DFT results

[r²SCAN shifted to the HSE06 gap] Cs2Zr(IO3)6 (space group R-3): refractive index n (λ → ∞) = 1.93, optical dielectric constant = 3.73, index of refraction at 589 nm = 1.98, static electronic birefringence = 0.088, Δn(589 nm) = 0.093, ν_d = 26
[r²SCAN shifted to the HSE06 gap] LaCuW2O8 (space group P-1): refractive index n (λ → ∞) = 2.19, optical dielectric constant = 4.81, index of refraction at 589 nm = 2.31, static electronic birefringence = 0.190, Δn(589 nm) = 0.261, direct absorption edge (α = 1 μm⁻¹) = 2.80 eV
[r²SCAN shifted to the HSE06 gap] Sr2AtO6H (space group P1): refractive index n (λ → ∞) = 1.92, optical dielectric constant = 3.67, index of refraction at 589 nm = 1.98, static electronic birefringence = 0.110, Δn(589 nm) = 0.136, ν_d = 15
[r²SCAN shifted to the HSE06 gap] SrAl2O4 (space group Ama2): refractive index n (λ → ∞) = 1.63, optical dielectric constant = 2.66, index of refraction at 589 nm = 1.65, static electronic birefringence = 0.008, Δn(589 nm) = 0.008, ν_d = 59 [experimental value: SrAl2O4 (P21): refractive index 1.649 (at 589 nm, least principal value)]
[r²SCAN+rVV10 shifted to the HSE06 gap] SrAcAlS4 (space group P2_1/m): refractive index n (λ → ∞) = 2.23, optical dielectric constant = 4.98, index of refraction at 589 nm = 2.31, static electronic birefringence = 0.045, Δn(589 nm) = 0.044, ν_d = 20
[r²SCAN+rVV10 shifted to the HSE06 gap] CsKPaCl6 (space group P-31c): refractive index n (λ → ∞) = 1.61, optical dielectric constant = 2.60, index of refraction at 589 nm = 1.63, static electronic birefringence = 0.016, Δn(589 nm) = 0.016, ν_d = 48
[r²SCAN shifted to the HSE06 gap] PbPaWO6 (space group P-31c): refractive index n (λ → ∞) = 2.49, optical dielectric constant = 6.18, index of refraction at 589 nm = 3.02, static electronic birefringence = 0.389, Δn(589 nm) = 1.308, direct absorption edge (α = 1 μm⁻¹) = 1.13 eV
[r²SCAN+U+rVV10 shifted to the HSE06 gap] Cr(BF4)Cl (space group C2/m): refractive index n (λ → ∞) = 1.50, optical dielectric constant = 2.26, index of refraction at 589 nm = 1.52, static electronic birefringence = 0.086, Δn(589 nm) = 0.093, ν_d = 61